First-principles data

| Compound | Symmetry | Theory | Calculated E<sub>g</sub> (direct) [eV] | Calculated band gap including spin-orbit coupling [eV] |
|---|---|---|---|---|
| Bi3HfNbO9 | P2_1, monoclinic | r2SCAN meta-GGA | 3.55 | 2.96 |